Simulation summary

| Compound | Space group | Method | Result |
|---|---|---|---|
| TaIrPd | Cmcm | r²SCAN | avg. Bader vol. (Ta) 12.4 Å³; avg. Bader vol. (Ir) 18.4 Å³; avg. Bader vol. (Pd) 15.7 Å³ |
| Ba2BiGaO6 | R-3m | HSE | calculated Eg 1.99 eV |